Computed values

At the r²SCAN+U+rVV10 level, MnReI6 [P-62m] shows a mass per unit volume of 5.81 g/cm3 and a decomposition energy (negative if stable) of 54 meV/atom.

According to r2SCAN meta-GGA, U2NiC2 [I4/mmm] has a mass per unit volume of 12.73 g/cm3, a decomposition energy (negative if stable) of -11 meV/atom, a cohesive energy (E_coh) of 6.45 eV/atom and a total DOS at the Fermi energy of 0.48 per eV per atom.

According to r2SCAN meta-GGA, Lu3InO6 [Ia-3] has a mass per unit volume of 8.90 g/cm3, a decomposition energy (negative if stable) of 19 meV/atom and a cohesive energy (E_coh) of 6.58 eV/atom.

According to r2SCAN meta-GGA, CaAuGa3 [I4mm] has a mass per unit volume of 7.49 g/cm3, a decomposition energy (negative if stable) of -23 meV/atom, a cohesive energy (E_coh) of 3.36 eV/atom and a total DOS at the Fermi energy of 0.33 per eV per atom.

According to r²SCAN+rVV10, Eu3Be3AsP2 [P-62m] has a mass per unit volume of 6.27 g/cm3, a decomposition energy (negative if stable) of 28 meV/atom, a cohesive energy (E_coh) of 4.19 eV/atom and a total DOS at the Fermi energy of 0.63 per eV per atom.

According to r²SCAN+U, K2WF7 [P21] has a mass per unit volume of 3.61 g/cm3 and a decomposition energy (negative if stable) of 8 meV/atom.

At the r²SCAN+rVV10 level, AgSrLuTe3 [Cmcm] shows a mass per unit volume of 6.99 g/cm3 and a cohesive energy (E_coh) of 4.22 eV/atom.

At the DFT (PBE) level, rock-salt ZrO shows a mass per unit volume of 7.34 g/cm3, a decomposition energy (negative if stable) of 352 meV/atom, a cohesive energy (E_coh) of 6.92 eV/atom and a total DOS at the Fermi energy of 0.48 per eV per atom.

At the r²SCAN+rVV10 level, Cu3W2Cl9 [P1] shows a mass per unit volume of 5.01 g/cm3, a decomposition energy (negative if stable) of 62 meV/atom and a cohesive energy (E_coh) of 3.75 eV/atom.

At the DFT (PBEsol) level, TiMoN2 [P-6m2] shows a mass per unit volume of 7.502 g/cm3, an avg. NN distance rNN of 2.125 Å, a length of lattice vector a of 2.867 Å, a c-axis lattice parameter of 5.343 Å and an average distance from the Ti site to its 6 nearest neighbors of 2.130 Å.

According to r²SCAN+rVV10, PbBiInTe4 [P3m1] has a mass per unit volume of 6.94 g/cm3, a decomposition energy (negative if stable) of 25 meV/atom and a cohesive energy (E_coh) of 2.98 eV/atom.

At the r2SCAN meta-GGA level, SrPtZn2 [R-3m] shows a mass per unit volume of 8.55 g/cm3, a decomposition energy (negative if stable) of 73 meV/atom, a cohesive energy (E_coh) of 3.16 eV/atom and a total DOS at the Fermi energy of 0.50 per eV per atom.